Calculated properties

PET-OMAD-S (machine-learned potential) run on Hf₂MoCu (#225) finished: shear modulus (VRH average) = 55.59 GPa, Young's modulus (Voigt–Reuss–Hill average) = 148.2 GPa, elastic tensor component C11 = 198.2 GPa, elastic tensor component C12 = 122.8 GPa, elastic tensor component C44 = 72.12 GPa, Poisson's ratio (Hill) = 0.333
PBEsol run on Pd₃Hf (#221) finished: shear modulus (VRH average) = 96.09 GPa, Young's modulus (Voigt–Reuss–Hill average) = 249.6 GPa, elastic tensor component C11 = 305.6 GPa, elastic tensor component C12 = 157.1 GPa, elastic tensor component C44 = 114.2 GPa, highest Gamma-point phonon wavenumber of the calculated cell = 230.1 1/cm
PET-MAD-S 1.6+D3(BJ) (machine-learned potential) run on GeSbSe (#12) finished: shear modulus (VRH average) = 13.43 GPa, Young's modulus (Voigt–Reuss–Hill average) = 33.79 GPa, Poisson's ratio (Hill) = 0.258
PET-OMat-S (machine-learned potential) run on Y₃PSe₂ (#164) finished: shear modulus (VRH average) = 40.54 GPa, Young's modulus (Voigt–Reuss–Hill average) = 103.1 GPa, elastic tensor component C11 = 129.3 GPa, elastic tensor component C12 = 39.86 GPa, elastic tensor component C13 = 58.89 GPa, elastic tensor component C33 = 104.6 GPa
PET-OMat-S (machine-learned potential) run on Sc₂Rh₄ZnGe (#166) finished: shear modulus (VRH average) = 69.58 GPa, Young's modulus (Voigt–Reuss–Hill average) = 182.2 GPa, elastic tensor component C11 = 255.2 GPa, elastic tensor component C12 = 113.3 GPa, elastic tensor component C13 = 106.9 GPa, elastic tensor component C33 = 266.5 GPa
PET-OMAD-S (machine-learned potential) run on W₄Cu (#87) finished: shear modulus (VRH average) = 75.75 GPa, Young's modulus (Voigt–Reuss–Hill average) = 207.2 GPa, elastic tensor component C11 = 351.1 GPa, elastic tensor component C12 = 186.6 GPa, elastic tensor component C13 = 228.5 GPa, elastic tensor component C33 = 362.7 GPa
r²SCAN run on Ba₁₀MgCd (#139) finished: shear modulus (VRH average) = 5.60 GPa, Young's modulus (Voigt–Reuss–Hill average) = 14.12 GPa, elastic tensor component C11 = 14.49 GPa, elastic tensor component C12 = 9.24 GPa, elastic tensor component C13 = 6.84 GPa, elastic tensor component C33 = 14.16 GPa
MACE-MPA-0+D3(BJ) (machine-learned potential) run on IrRh2P3I5Cl (Cm) finished: shear modulus (VRH average) = 18.39 GPa, Young's modulus (Voigt–Reuss–Hill average) = 48.43 GPa, highest Gamma-point phonon wavenumber of the calculated cell = 329.8 1/cm, enthalpy of mixing ΔH_mix from the P31m end members Rh₃P₃I₅Cl and Ir₃P₃I₅Cl = 2.586 meV per atom, Poisson's ratio (Hill) = 0.317
PET-OMat-S (machine-learned potential) run on ScAlSn (#139) finished: shear modulus (VRH average) = 26.95 GPa, Young's modulus (Voigt–Reuss–Hill average) = 71.40 GPa, elastic tensor component C11 = 110.0 GPa, elastic tensor component C12 = 57.55 GPa, elastic tensor component C13 = 33.18 GPa, elastic tensor component C33 = 142.7 GPa
MACE-MPA-0 (machine-learned potential) run on NpPt2Ge2 (I4/mmm) (remark: not the ground state) finished: shear modulus (VRH average) = 25.47 GPa, Young's modulus (Voigt–Reuss–Hill average) = 71.35 GPa, elastic tensor component C11 = 138.4 GPa, elastic tensor component C12 = 90.02 GPa, elastic tensor component C13 = 121.0 GPa, elastic tensor component C33 = 189.3 GPa
PET-MAD-S 1.6 (machine-learned potential) run on LaRhGa₄Si₂ (#123), lattice fixed to that of LaRhAl₄Si₂ finished: shear modulus (VRH average) = 40.61 GPa, Young's modulus (Voigt–Reuss–Hill average) = 106.2 GPa, elastic tensor component C11 = 155.8 GPa, elastic tensor component C12 = 60.75 GPa, elastic tensor component C13 = 73.89 GPa, elastic tensor component C33 = 105.6 GPa
PET-OMat-S (machine-learned potential) run on Au₃AgIn₅ (#119) finished: shear modulus (VRH average) = 13.42 GPa, Young's modulus (Voigt–Reuss–Hill average) = 37.17 GPa, elastic tensor component C11 = 76.32 GPa, elastic tensor component C12 = 38.65 GPa, elastic tensor component C13 = 45.40 GPa, elastic tensor component C33 = 71.63 GPa